DFT results

- AcPd₂Al₅ intermetallic in No. 71, (103) surface plane: the study of adsorption in HSE06+D4 (starting from r²SCAN's structures) HSE06+D4 adsorption energy of chlorine -2.14 eV